First-principles data

Within r2SCAN+rVV10, RbCdGeAs2 (P-1) is found to have a conventional cell volume of 545.2 Å³, a number of formula units Z of 4 and a volume per atom of 27.26 Å³. RuCo3Si4 (R3) was studied in PBEsol, where its conventional cell volume (hexagonal axes) equals 269.6 Å³, its number of formula units Z equals 3 and its volume per atom equals 11.23 Å³. BaIr2BAs (I4mm) was studied in r2SCAN, where its conventional cell volume equals 194.1 Å³ and its number of formula units Z equals 2. Cd3ZnS2Te2 (Pm) was studied in PBEsol, where its conventional cell volume (8 atoms) equals 222.2 Å³.